Calculated properties

Task: estimate the PBEsol result for K2YBiSe4 (P2/m).
Answer: bulk modulus B_0 37 GPa

Q: What does r2SCAN give for AgPdInF6 (P42nm)?
A: The VB1–VB2 splitting in the spin channel of the VBM is 0.00 eV.

Task: estimate the r2SCAN result for NdZnSn (P63/mmc, hexagonal).
Answer: avg. Bader vol. (Nd) 22.0 Å3, avg. Bader vol. (Zn) 19.4 Å3 and avg. Bader vol. (Sn) 33.0 Å3

Task: estimate the r2SCAN result for Ta3Mo (Cmmm, orthorhombic).
Answer: ω_p 6.92 eV, v_F,rms 5.80 ×10⁵ m/s, figure of merit ρ_0λ 6.28 ×10⁻¹⁶ Ω m², min. plasma freq. 6.15 eV, maximum plasma frequency 7.51 eV and ρλ along the most favorable axis 5.01 ×10⁻¹⁶ Ω m²

Task: estimate the r2SCAN+D3(BJ) result for CuAgSbO3 (Pc, monoclinic).
Answer: effective mass of electrons 2.12 m₀

Q: What does r2SCAN give for double perovskite Sr2InIrO6 (011) (terminated by O over Sr)?
A: The work function Φ is 4.43 eV.

Q: What does r2SCAN+rVV10 give for Rb2CeAcS4 (P2/m, monoclinic)?
A: The energy above the convex hull is 7 meV/atom, the cohesion energy is 4.92 eV atom⁻¹, the calculated density is 4.45 g/cc and the spin-orbit-corrected formation energy per atom is -2.147 eV atom⁻¹.

Task: estimate the r2SCAN+rVV10 result for C14H15N3 (Cc).
Answer: mean Bader charge on carbon atoms 0.17 e, mean Bader charge on hydrogen atoms 0.10 e and mean Bader charge on nitrogen atoms -1.33 e

Q: What does r2SCAN give for UCoSiC (P4/nmm)?
A: The ρλ figure of merit along the worst transport axis is 428 ×10⁻¹⁶ Ω m².

Task: estimate the GW (G0W0 from r2SCAN) result for AgTiF6 (P-1, triclinic).
Answer: calculated smallest valence-to-conduction band separation at the same k-point 3.54 eV, quasiparticle renormalization factor Z at the VBM 0.70 and Z_CBM 0.70

Q: What does r2SCAN+rVV10 give for Ta4AuC2As (P-6m2, hexagonal) (-0.8% biaxial strain in the (0001) plane) (remark: doubtful: the average over energy may be far from the value at the Fermi level itself, and can even change the other way)?
A: The average DOS within approximately ±0.2 eV of the Fermi level is 0.354 states/eV per atom.

Task: estimate the r2SCAN and r2SCAN+rVV10 result for SrLaCuTeS2 (Cmcm, orthorhombic).
Answer: high-frequency relative permittivity 6.06, lattice contribution to the static dielectric constant 6.76, refractive index (RI) 2.46, n_max − n_min 0.256, sub-gap reflectivity R 0.178 and clamped-ion polarisability 24.8 Å³ per formula unit

Q: What does r2SCAN give for La2AgGaS5 (Cmc21, orthorhombic)?
A: The electric field gradient V_zz at Ag is 2.29 ×10²¹ V/m², the η of the EFG at Ag is 0.55, the electric field gradient V_zz at Ga is -1.19 ×10²¹ V/m², the η of the EFG at Ga is 0.41, the Ga NQCC (absolute value) is 4.90 MHz and the highest nuclear quadrupole resonance frequency of gallium is 2.52 MHz.

Task: estimate the r2SCAN result for Ti4C3N (01-18) (R-3m, rhombohedral) (terminated by Ti4C3N over Ti4C3N).
Answer: work function Φ 3.88 eV

Q: What does r2SCAN with spin–orbit coupling give for VCr2Mn (I4/mmm, tetragonal)?
A: The μ_orb of V (spins ∥ c) is -0.018 Bohr magnetons and the orbital magnetic moment of vanadium with spins along the a axis is -0.019 Bohr magnetons.

Task: estimate the PBEsol result for Sr2CrNbO6 (C2/m, monoclinic) (remark: not the ground state).
Answer: maximum local spin moment 2.343 Bohr magnetons

Q: What does r2SCAN+rVV10 with HSE06 band edges give for Sn on Hf's site in HfSnS3 (Pnma)?
A: The number of unpaired electrons in the 0 charge state is 0.00, the number of unpaired electrons in the -1 charge state is 1 and the number of unpaired electrons in the -2 charge state is 0.00.

Q: What does r2SCAN give for CeSiO4 (I41/amd, tetragonal) (at 300 K)?
A: The cubic anharmonicity of the forces at classical thermal amplitudes as a percentage of the harmonic term is 14, the four-phonon percentage of the total scattering rate of heat-carrying phonons is 5 and the coherence contribution to lattice thermal conductivity in percent is 3.

Q: What does r2SCAN give for Na2BaTiO4 (I-42m, tetragonal)?
A: The cell volume per atom is 15.2 A^3/atom.

Q: What does r2SCAN give for scheelite-type EuMoO4?
A: The shear modulus μ is 39.2 GPa, the tensile modulus is 101 GPa, the Poisson's ratio is 0.29, the calculated density is 6.22 g/cc, the bulk modulus is 79.4 GPa and the elastic anisotropy index Aᵁ is 0.62.

Task: estimate the HSE06 with spin–orbit coupling result for mobile holes (h⁺) in Mg3Ta2O8 (C2/c, monoclinic).
Answer: Seebeck coefficient α for a doping density of 1e+18/cm³ at 900 K 840 μV K⁻¹, Seebeck coefficient α for a doping density of 1e+19/cm³ at 900 K 641 μV K⁻¹, Seebeck coefficient α for a doping density of 1e+20/cm³ at 900 K 443 μV K⁻¹ and Seebeck coefficient α for a doping density of 1e+21/cm³ at 900 K 245 μV K⁻¹

Task: estimate the r2SCAN+rVV10 and r2SCAN result for zinc blende ZnTe.
Answer: main Raman peak position 181 cm-1, percentage of the total Raman spectral area in the strongest line 100 and average high-frequency dielectric constant ε_∞ 7.83
In experiments on it, the electronic permittivity is 7.3 (optical dielectric constant).

Q: What does r2SCAN with spin–orbit coupling give for Ca2NF (I41/amd, tetragonal)?
A: The spin-orbit-induced spin splitting in the valence band is 0.00 meV, the spin-splitting coefficient α_VB is 0.00 eV Å, the energy separation of the spin-split conduction bands is 0.00 meV and the spin-splitting parameter α of the conduction band is 0.00 eV Å.

Task: estimate the r2SCAN result for Fe2TaGe (Fm-3m).
Answer: 400–700 nm absorption cross section per volume of a sphere in water in the small-particle limit 8.2 μm²/μm³ and 700–1350 nm absorption cross section per volume of a sphere in water in the small-particle limit 4.3 μm²/μm³

Task: estimate the r2SCAN result for LiMgBO3 (001) (C2/c, monoclinic).
Answer: specific surface energy 0.51 J/m^2

Task: estimate the HSE06 result for ErBiO3 (R3c) (remark: 4f levels left out).
Answer: calculated E_gap 4.44 eV

Q: What does r2SCAN give for Cu8ZnGe2 (Immm, orthorhombic)?
A: The mean Bader charge on copper atoms is 0.01 e, the mean Bader charge on zinc atoms is 0.21 e and the mean Bader charge on germanium atoms is -0.13 e.

Q: What does r2SCAN with HSE06 band edges give for interstitial S in α-YSF (P4/nmm) (remark: further charges may be stable)?
A: The E(+4/+3) - E_VBM is 0.05 eV, the E_CBM - E(+4/+3) is 2.23 eV, the E(+3/+2) - E_VBM is 0.26 eV, the E_CBM - E(+3/+2) is 2.02 eV, the E(+2/+1) - E_VBM is 0.59 eV and the E_CBM - E(+2/+1) is 1.69 eV.

Task: estimate the r2SCAN result for Ru2AlSi (Fm-3m).
Answer: n(Ru 4d) per atom summed over filled states 7.6, Ru 4d-band center vs. E_F (occupied states) -2.58 eV, n(Al 3p) per atom summed over filled states 2.0, Al 3p-band center vs. E_F (occupied states) -4.42 eV, n(Si 3p) per atom summed over filled states 2.5 and Si 3p-band center vs. E_F (occupied states) -4.76 eV

Task: estimate the r2SCAN+rVV10 result for Fr2LiAlP2 (Ibam, orthorhombic).
Answer: energy above the convex hull 0.0 meV/atom, calculated density 5.32 g/cc and spin-orbit-corrected formation energy per atom -0.745 eV atom⁻¹

Task: estimate the SevenNet-l3i5 (machine-learned potential) result for MoBO4 (I-4, tetragonal) (remark: doubtful: it relaxed to a cell whose proportions differ from the given one's by over 8%).
Answer: cell volume per atom 15.9 A^3/atom

Q: What does r2SCAN and r2SCAN+rVV10 give for SrTeSe2 (Pmn21, orthorhombic)?
A: The largest electro-optic tensor element r_ij is 39.4 pm/V, the largest EO figure of merit n³r is 1643 pm/V and the largest n³r divided by the dielectric constant along the field is 74.3 pm/V.